Calculations on the junction between GaAs and In₀.₄₃₇₅Ga₀.₅₆₂₅As₀.₂₅P₀.₇₅, (110) orientation, at the in-plane lattice constant of GaAs with HSE06+SOC yield an electron barrier from the first layer into the second of 0.072 eV, a hole barrier from the first layer into the second of 0.284 eV, a calculated first layer's gap of 1.304 eV and a calculated second layer's gap of 1.661 eV.

Calculations on the junction between LaAl₀.₂₅Lu₀.₇₅O₃ and Ba₀.₅Pb₀.₅HfO₃, (001) orientation, at the in-plane lattice constant of LaInO₃ with a dielectric-dependent hybrid+SOC (remark: this method failed a lab check: barrier for electrons) yield an electron barrier from the first layer into the second of -1.809 eV.

Calculations on the junction between SrHfO₃ and Ba₀.₅Pb₀.₅SnO₃, (001) orientation, at the in-plane lattice constant of Ba₀.₅Pb₀.₅SnO₃ with a dielectric-dependent hybrid+SOC (remark: this method failed a lab check: barrier for electrons) yield an electron barrier from the first layer into the second of -3.072 eV.

With HSE06+SOC, we obtain for the junction between In₀.₀₆₂₅Al₀.₉₃₇₅N and In₀.₁₈₇₅Ga₀.₈₁₂₅N, (0001) orientation, at the in-plane lattice constant of GaN an electron barrier from the first layer into the second of -1.520 eV, a calculated first layer's gap of 4.718 eV and a calculated second layer's gap of 2.385 eV.